{"formula": "CdHgZn6S8", "sg": "P3m1", "xc": "DFT-PBEsol", "unit-cell volume (16 atoms) [Å³]": 329.6}
{"formula": "Pt5Ag3", "sg": "R-3m", "xc": "BEEF-vdW", "cell volume V (hexagonal axes, Z = 3) [Å³]": 400.1, "volume per atom [Å³]": 16.67}
{"formula": "vacancy-ordered double perovskite Cs2SnCl6", "sg": "Fm-3m", "xc": "optB88-vdW", "unit cell volume [Å³]": 1111, "number of formula units Z": 4}
{"formula": "Mo2N", "sg": "P4_2/mnm", "xc": "DFT-r2SCAN", "volume of the conventional unit cell (Z = 2) [Å³]": 74.17}
{"formula": "IrO2", "sg": "P4_2/mnm", "xc": "PET-OMAD-S (machine-learned potential)", "unit cell volume (6 atoms) [Å³]": 63.14}
{"formula": "TiMnV4Mo2", "sg": "Pmmn", "xc": "DFT-r2SCAN", "cell volume (Z = 2) [Å³]": 222.0}
{"formula": "GeBi2Te4", "sg": "I-4m2", "xc": "MACE-MPA-0 (machine-learned potential)", "unit cell volume (Z = 2) [Å³]": 474.5}
{"formula": "YTiZr6", "sg": "P-6m2", "xc": "DFT-r2SCAN", "unit cell volume (8 atoms) [Å³]": 188.6}
{"formula": "Ga3AlP2Sb2", "sg": "R3m", "xc": "r²SCAN+rVV10", "unit-cell volume (hexagonal axes) [Å³]": 583.4, "number of atoms in the cell": 24}
{"formula": "LuAuSSe", "sg": "C2/m", "xc": "DFT-PBEsol", "cell volume (Z = 4) [Å³]": 364.1, "volume per atom [Å³]": 22.76}
{"formula": "Ga3Al2InSb6", "sg": "Cm", "xc": "DFT-r2SCAN", "remark": "doubtful: the cells may differ in a second way, such as a distortion that only some of them made, so their differences needn't come from the stated change", "volume of the unit cell [Å³]": 582.4, "number of formula units Z": 2, "volume per atom [Å³]": 24.27}
{"formula": "Y12Ni6Te", "sg": "Im-3", "xc": "DFT-r2SCAN", "unit-cell volume [Å³]": 933.3, "number of atoms in the cell": 38}
{"formula": "Ni3Al4", "sg": "C2/m", "xc": "EAM (force field)", "volume of the unit cell (Z = 2) [Å³]": 194.6}
{"formula": "Li2Yb5O4(BO3)3", "sg": "P2_1/m", "xc": "DFT-r2SCAN", "conventional cell volume (46 atoms) [Å³]": 534.1}
{"formula": "Ag6CrSiO8", "sg": "I4_1/amd", "xc": "DFT-r2SCAN", "unit-cell volume (64 atoms) [Å³]": 880.6, "volume per atom [Å³]": 13.76}
{"formula": "Fe5NiAs6", "sg": "C2/m", "xc": "DFT-r2SCAN", "cell volume [Å³]": 352.1, "number of atoms in the cell": 24, "volume per atom [Å³]": 14.67}
{"formula": "Ti3Fe2Pd", "sg": "P4/mmm", "xc": "PET-OMat-S (machine-learned potential)", "cell volume [Å³]": 83.25, "number of formula units Z": 1, "volume per atom [Å³]": 13.87}
{"formula": "LaCr3As3", "sg": "P2_1/m", "xc": "r²SCAN+rVV10", "cell volume (Z = 2) [Å³]": 270.6}
{"formula": "MnCl3", "sg": "C2/c", "xc": "r²SCAN+U", "unit cell volume (Z = 4) [Å³]": 357.3}
{"formula": "LiFe2Ga4", "sg": "I4/mmm", "xc": "DFT-PBE", "cell volume V (14 atoms) [Å³]": 199.9, "volume per atom [Å³]": 14.28}
{"formula": "TaWCu6", "sg": "P-6m2", "xc": "DFT-PBEsol", "cell volume [Å³]": 102.5, "number of atoms in the cell": 8}
{"formula": "KTaO3", "sg": "Amm2", "xc": "optB88-vdW", "conventional cell volume (Z = 2) [Å³]": 129.0}
{"formula": "LaGaWO6", "sg": "Pna2_1", "xc": "DFT-r2SCAN", "volume of the conventional unit cell [Å³]": 441.4, "number of formula units Z": 4, "volume per atom [Å³]": 12.26}
{"formula": "Cd3PbSe4", "sg": "Amm2", "xc": "AM05", "unit cell volume [Å³]": 502.0, "number of formula units Z": 2, "volume per atom [Å³]": 31.37}